Computed values

Compound	Space group	System	Theory	Result	expt.
PbCO3	Pmmn	-	HSE06+BSE	Eb (lowest direct exciton) 0.936 eV; optical gap (lowest bright exciton) 4.690 eV; onset of the high-absorption region (α ≥ 10/μm) 4.666 eV; reflectance (589 nm) 14.40 %; index of refraction at 589 nm 2.223	PbCO3 (cerussite, Pnma): refractive index = 1.986 (single crystal, at 589 nm, mean of the principal indices)
Sr2Pt2Ga	C2/c	-	r2SCAN meta-GGA	color coordinate L* 78; CIELAB a* -1; CIELAB b* 3; CIELAB chroma 3	-
monoclinic Al3WTi2	P2/m, no. 10	-	r2SCAN meta-GGA	DOS within ~0.4 eV of EF 0.578 states/eV per atom; largest normal-mode wavenumber at the simulation cell's Brillouin-zone center 364.1 cm-1	-
alpha′-Ag3In	Pm-3m	at 300 K	r2SCAN meta-GGA	heat-carrier mean free path (median) 3.6 nm; median group speed of heat-conducting phonon modes 1.6 km/s; median lifetime of heat-carrying phonons 1.9 ps	-
hexagonal Mg3Ca4H14	P-62m, no. 189	-	r2SCAN meta-GGA	splitting of the top two valence bands 1.17 eV	-
cubic PdRuP	F-43m, no. 216	Au(Pd), 1 in 8	MS0	DOS within ~0.4 eV of EF 0.377 states/eV per atom	-
Zr3Ru3Ge2Si	P-62m	-	r2SCAN+rVV10	DOS within ~0.2 eV of EF 0.413 states/eV per atom	-
tetragonal Co4Fe	I4/m, no. 87	-	r2SCAN meta-GGA	unscreened plasma energy of the conduction electrons 7.57 eV; smallest principal Drude plasma energy ħω_p 7.49 eV; lowest volume plasmon energy Ep 15.81 eV; −ε1/ε2 at 633 nm 0.18; absorptance averaged over the solar spectrum in the opaque limit 31 %; VLT (10 nm film) 29 %	-